DFT results

At the PET-OMAD-S (machine-learned potential) level, H-phase Ti$_{2}$AlN shows a unit cell volume of 102.9 Å³ and a number of atoms in the cell of 8.
At the PET-OMAD-S (machine-learned potential) level, Ti$_{2}$Ru$_{3}$IrAl$_{2}$ (#123) shows a volume of the conventional unit cell of 109.2 Å³, a number of atoms in the cell of 8 and a volume per atom of 13.65 Å³.
According to DFT (PBEsol), In5PAs4 (I-4) has a cell volume V (20 atoms) of 552.1 Å³ and a volume per atom of 27.61 Å³.
According to r2SCAN+D3, orthorhombic bixbyite manganic oxide has a unit cell volume (Z = 16) of 826.4 Å³ and a volume per atom of 10.33 Å³.
At the DFT-LDA level, Mg$_{3}$HgSSe$_{3}$ (#6) shows a cell volume of 205.7 Å³ and a number of formula units Z of 1.
At the r2SCAN meta-GGA level, CoGeSe$_{3}$ (#132) shows a volume of the unit cell (Z = 4) of 502.0 Å³.
At the r2SCAN meta-GGA level, ScPt$_{2}$Ag (#123) shows a volume of the unit cell (Z = 1) of 65.20 Å³.
At the r2SCAN meta-GGA level, Ni2Cu5Sn4Sb4 (P-3m1) shows a cell volume of 286.6 Å³, a number of formula units Z of 1 and a volume per atom of 19.11 Å³.
At the SOGGA level, HfRh6Au2 (Immm) shows a cell volume of 263.4 Å³, a number of formula units Z of 2 and a volume per atom of 14.63 Å³.
At the r2SCAN+rVV10 level, KGaSb4 (Pnma) shows a unit-cell volume of 778.6 Å³, a number of atoms in the cell of 24 and a volume per atom of 32.44 Å³.
According to DFT (PBEsol), RuAuGe$_{2}$ (#31) has a unit cell volume (8 atoms) of 129.5 Å³.
According to r2SCAN meta-GGA, HfNbAl2 (P4/mmm) has a volume of the conventional unit cell of 70.36 Å³ and a number of formula units Z of 1.
According to MACE-MPA-0 (machine-learned potential), lutetium orthoaluminate (LuAlO$_{3}$) (#12) has a conventional cell volume (20 atoms) of 228.5 Å³ and a volume per atom of 11.42 Å³.
At the GFN1-xTB (tight binding) level, corundum-type dititanium trioxide (#167) shows a volume of the unit cell (hexagonal axes) of 284.1 Å³ and a number of atoms in the cell of 30.
At the PET-MAD-S 1.6+D3(BJ) (machine-learned potential) level, Cs$_{3}$RbCd$_{2}$Sn$_{2}$Te$_{8}$ (#16) shows a unit-cell volume (16 atoms) of 608.8 Å³.
At the r2SCAN meta-GGA level, Cu7TiTa7TcN16 (C2/m) shows a unit cell volume of 791.7 Å³ and a number of formula units Z of 2.